1. Sc$_{2}$Mn$_{3}$Sn (space group C2/m, #12): PBEsol cell volume 183.9 Å³, number of atoms in the cell 12, volume per atom 15.32 Å³
2. K$_{3}$AgCr$_{2}$O$_{8}$ (space group P-3m1, #164): PET-OMat-S (machine-learned potential) cell volume 234.3 Å³, number of atoms in the cell 14
3. ScCuBeP2 (space group P3m1): r²SCAN cell volume (5 atoms) 74.60 Å³, volume per atom 14.92 Å³
4. ScInAl$_{2}$N$_{4}$ (space group P2/m, #10): HSE06 cell volume (8 atoms) 80.48 Å³, volume per atom 10.06 Å³
5. ScCoAl (space group Cmcm, #63): r²SCAN cell volume 372.5 Å³, number of formula units Z 8, volume per atom 15.52 Å³
6. hexagonal Na$_{3}$P (space group P6$_{3}$/mmc, #194): SCAN cell volume 183.5 Å³, number of atoms in the cell 8
7. DyMoC$_{2}$ (space group Pnma, #62): r²SCAN cell volume 207.2 Å³, number of atoms in the cell 16, volume per atom 12.95 Å³
8. NaMgP (space group P6$_{3}$mc, #186): r²SCAN cell volume 117.6 Å³, number of atoms in the cell 6